DFT results

According to r2SCAN+D3(BJ), Na₅PF₂ (P4/mmm, no. 123) has a unit cell volume of 158.3 Å³ and a number of formula units Z of 1.
At the r2SCAN meta-GGA level, zircon-type ScVO₄ shows a unit cell volume of 281.3 Å³ and a number of atoms in the cell of 24.
At the HSE06+D3(BJ) level, Ta₂MoWS₈ (P1, no. 1) shows a unit cell volume of 207.8 Å³ and a number of atoms in the cell of 12.
At the r2SCAN meta-GGA level, TiIrPtGa (I-4m2) shows a unit cell volume (8 atoms) of 116.6 Å³ and a volume per atom of 14.58 Å³.